Calculated properties

At the r²SCAN with HSE06 band edges level, H in an interstitial position (Hᵢ) in La₅O₂NS₄ in C2/m, no. 12 (optimal growth conditions for forming the defect) shows a formation energy with Fermi level at valence band top (charge +1) of -1.17 eV and a formation energy with Fermi level at valence band top (charge -1) of 2.24 eV. According to r²SCAN+U+rVV10, VLiNa₄I₈ in Cmmm, no. 65 has an energy above hull of 29 meV/atom, a density of 3.98 g/cm³ and a formation energy with spin-orbit coupling of -1.159 eV/atom. At the r2SCAN level, Ir₄ZrSr₂Ge₃ in P4̄m2, no. 115 shows an elastic constant (C11) of 193 GPa, an elastic constant (C12) of 106 GPa, an elastic constant (C13) of 92.8 GPa, an elastic constant (C33) of 194 GPa, an elastic constant (C44) of 56.4 GPa and an elastic constant (C66) of 77.1 GPa. According to HSE06, Li₂GeSe₃ in Cmc2₁, no. 36 has a calculated least direct gap of 2.87 eV and a calculated band gap with spin-orbit coupling of 2.49 eV. At the r²SCAN+U level, a random mixed crystal of CaMg₀.₇₅Co₀.₂₅Si₂O₆ in C2/c, no. 15 shows a formation energy of -3.2 eV/atom. At the r²SCAN+U level, NiV5(PO4)6 in P1 shows an electrons per atom (filled shells, Ni 3d) of 8.2, a band centre from the valence band top (filled shells, Ni 3d) of -3.34 eV, an electrons per atom (filled shells, V 3d) of 3.0, a band centre from the valence band top (filled shells, V 3d) of -3.07 eV, an electrons per atom (filled shells, P 3p) of 1.0 and a band centre from the valence band top (filled shells, P 3p) of -7.02 eV. At the PET-MAD-S 1.6 (machine-learned potential) level, TiHfSi₄C₆ in Cm, no. 8 shows a bulk modulus of 194 GPa. At the r2SCAN level, a (100) slab of PdRhMg₄ in P4/mmm, no. 123 (Mg₂Rh-terminated, with Mg₂Pd beneath) shows a work function of 3.6 eV.